We ran HSE06 on the Hf_In–Ti_In complex in c-In2O3 (remark: shallow levels aren't counted) and found that its only stable charge is 2 e.